Cs3YRu4Si2P2 (space group P4/nmm)
functional: r2SCAN+rVV10
total magnetic moment per formula unit: 0.00 μB

Cl<sub>7</sub>YZr (space group R3, No. 146)
functional: r2SCAN+D4
magnetic moment per formula unit: 0.00 μB

rock-salt LaSb (space group Fm-3m)
functional: r2SCAN+rVV10
total magnetic moment: 0.00 μB per formula unit

Ag<sub>2</sub>FeKO<sub>8</sub>V<sub>2</sub> (space group P-3, No. 147)
functional: r2SCAN+U
total spin moment per formula unit: 0.00 μB

AgCoRu (space group I4mm, No. 107)
functional: LDA
magnetic moment: 0.00 μB/formula unit

GePtYb (space group Pnma, No. 62)
functional: r2SCAN+rVV10
net moment per formula unit: 0.00 μB

Co<sub>3</sub>IrNi (space group Imm2, No. 44)
functional: HSE06
magnetic moment: 0.00 μB per formula unit

MnO<sub>6</sub>PdPt (space group P-31m, No. 162)
functional: r²SCAN
remark: not the ground state
total magnetic moment: 3.00 μB per formula unit

Co<sub>5</sub>FeGa<sub>4</sub> (space group P4/mmm, No. 123)
functional: r²SCAN
total magnetic moment: 5.04 μB per formula unit

hafnon (HfO<sub>4</sub>Si)
functional: r2SCAN+rVV10
total spin moment: 0.00 μB/formula unit

CIrV<sub>2</sub> (space group P6<sub>3</sub>/mmc, No. 194)
functional: r²SCAN
total spin moment per formula unit: 0.00 μB

C10H24Cl3CuN (space group P-1)
functional: r2SCAN+rVV10
total spin moment: 1.00 μB per formula unit

GaIn<sub>3</sub>Te<sub>4</sub> (space group P31m, No. 157)
functional: r2SCAN+rVV10
total spin moment per formula unit: 0.00 μB

BeMnNb (space group Pnma, No. 62)
functional: r²SCAN
total spin moment per formula unit: 0.00 μB

β-CuNa<sub>2</sub>O<sub>7</sub>P<sub>2</sub>
functional: r2SCAN+U
total magnetic moment: 0.00 μB/formula unit

NiPd5B (space group Cm)
functional: r²SCAN
remark: the magnetic order is undecided
magnetic moment per formula unit: 0.00 μB

MgMn<sub>2</sub>SSe<sub>2</sub> (space group Imm2, No. 44)
functional: HSE06
remark: not the ground state
magnetic moment: 10.00 μB per formula unit

KO<sub>5</sub>SiU (space group C2/c, No. 15)
functional: r2SCAN+U
net moment per formula unit: 0.00 μB

CaHMnP (space group P6<sub>3</sub>mc, No. 186)
functional: AM05
remark: not the ground state
total spin moment: 3.61 μB/formula unit

Bi<sub>2</sub>ClTe (space group R-3m, No. 166)
functional: r2SCAN+rVV10
magnetic moment: 0.00 μB per formula unit

Cl<sub>3</sub>ORu (space group P4<sub>2</sub>/mnm, No. 136)
functional: r2SCAN+rVV10
M<sub>tot</sub> per f.u.: 0.00 μ_B

MnGa4O8 (space group C2/m)
functional: r²SCAN
remark: the magnetic order is undecided
magnetic moment per formula unit: 3.00 μB

Ni<sub>31</sub>Si<sub>12</sub> (space group P321, No. 150)
functional: vdW-DF3-opt2
total spin moment: 0.00 μB per formula unit

CoFeNi<sub>4</sub>Ta<sub>2</sub> (space group Cmmm, No. 65)
functional: BEEF-vdW
remark: another spin order may be lower
total magnetization: 2.51 μB per formula unit